First-principles data

Calculations on Ca2MnO4 [I41/acd] with r2SCAN+U, with HSE06's ε∞ yield a highest vibration at Γ, with the longitudinal shift of 838 cm⁻¹ and a static birefringence of 1.33.